DFT results

Crystal, Symmetry, Theory, Result
C₆H₂CdN₂O₄, P2₁/c, r²SCAN+rVV10, unit cell volume (60 atoms) 646.2 Å³
Pt₂Co₄AlGa₅, I4/mmm, r²SCAN, unit cell volume 301.6 Å³; number of formula units Z 2; volume per atom 12.57 Å³